Calculated properties

r2SCAN run on Ca3Ru (#62) finished: ε2 at 3 eV excluding the intraband (Drude) term = 7.5, ε2 at 5 eV excluding the intraband (Drude) term = 2.4
r2SCAN+rVV10 with HSE06 band edges run on As2GeK2 (#72), point defect Ni_Ge finished: emission FWHM at room temperature for hole capture in charge state -1 = 0.29 eV